{"compound": "Zr₃Ag₃S₈", "space_group": "R-3m", "method": "r2SCAN", "Ag 4d PDOS at EF (states/eV/Ag atom)": 0.39, "Zr 4d PDOS at EF (states/eV/Zr atom)": 0.13, "S 3p PDOS at EF (states/eV/S atom)": 0.42}
{"compound": "In₃AuCa₆", "space_group": "P2₁/m", "method": "r2SCAN", "Ca 3d PDOS at EF (states/eV/Ca atom)": 0.32, "Au 5d PDOS at EF (states/eV/Au atom)": 0.047, "In 5s PDOS at EF (states/eV/In atom)": 0.020, "In 5p PDOS at EF (states/eV/In atom)": 0.24}
{"compound": "WNb₉", "space_group": "P2₁/m", "method": "r2SCAN", "Nb 4d PDOS at EF (states/eV/Nb atom)": 1.12, "W 5d PDOS at EF (states/eV/W atom)": 0.77}
{"compound": "Al₄NiMnY₂", "space_group": "Amm2", "method": "r2SCAN", "Y 4d PDOS at EF (states/eV/Y atom)": 0.44, "Mn 3d PDOS at EF (states/eV/Mn atom)": 0.54, "Ni 3d PDOS at EF (states/eV/Ni atom)": 0.28, "Al 3p PDOS at EF (states/eV/Al atom)": 0.19}
{"compound": "TiZrAmEuO₆", "space_group": "F-43m", "method": "r2SCAN+U", "Eu 5d PDOS at EF (states/eV/Eu atom)": 0.002, "Eu 4f PDOS at EF (states/eV/Eu atom)": 0.73, "Am 6d PDOS at EF (states/eV/Am atom)": 0.002, "Am 5f PDOS at EF (states/eV/Am atom)": 0.37, "Zr 4d PDOS at EF (states/eV/Zr atom)": 0.005, "Ti 3d PDOS at EF (states/eV/Ti atom)": 0.012}
{"compound": "Ga₂Lu", "space_group": "Imma", "method": "r2SCAN", "Lu 5d PDOS at EF (states/eV/Lu atom)": 0.77, "Lu 4f PDOS at EF (states/eV/Lu atom)": 0.002, "Ga 4s PDOS at EF (states/eV/Ga atom)": 0.025, "Ga 4p PDOS at EF (states/eV/Ga atom)": 0.20}
{"compound": "Ca2SnSbO6", "space_group": "P21/m", "method": "r2SCAN", "Ca 3d PDOS at EF (states/eV/Ca atom)": 0.011, "Sn 5s PDOS at EF (states/eV/Sn atom)": 0.030, "Sn 5p PDOS at EF (states/eV/Sn atom)": 0.025, "Sb 5s PDOS at EF (states/eV/Sb atom)": 0.32, "Sb 5p PDOS at EF (states/eV/Sb atom)": 0.031, "O 2p PDOS at EF (states/eV/O atom)": 0.069}
{"compound": "SbAsP2", "space_group": "R3m", "method": "r2SCAN+rVV10", "Sb 5s PDOS at EF (states/eV/Sb atom)": 0.014, "Sb 5p PDOS at EF (states/eV/Sb atom)": 0.13, "As 4s PDOS at EF (states/eV/As atom)": 0.016, "As 4p PDOS at EF (states/eV/As atom)": 0.14, "P 3p PDOS at EF (states/eV/P atom)": 0.078}
{"compound": "Pt₃Cr₅", "space_group": "Cmmm", "method": "r2SCAN", "Cr 3d PDOS at EF (states/eV/Cr atom)": 0.50, "Pt 5d PDOS at EF (states/eV/Pt atom)": 0.24}
{"compound": "Ni₂CoAs₄", "space_group": "C2/m", "method": "r2SCAN", "Co 3d PDOS at EF (states/eV/Co atom)": 0.63, "Ni 3d PDOS at EF (states/eV/Ni atom)": 0.38, "As 4s PDOS at EF (states/eV/As atom)": 0.031, "As 4p PDOS at EF (states/eV/As atom)": 0.29}
{"compound": "VBSe₃", "space_group": "R-3", "method": "r2SCAN+rVV10", "V 3d PDOS at EF (states/eV/V atom)": 1.19, "B 2p PDOS at EF (states/eV/B atom)": 0.18, "Se 4p PDOS at EF (states/eV/Se atom)": 0.29}
{"compound": "Au₂LaSr", "space_group": "P4/mmm", "method": "r2SCAN", "Sr 4d PDOS at EF (states/eV/Sr atom)": 0.62, "La 5d PDOS at EF (states/eV/La atom)": 1.22, "La 4f PDOS at EF (states/eV/La atom)": 0.16, "Au 5d PDOS at EF (states/eV/Au atom)": 0.090}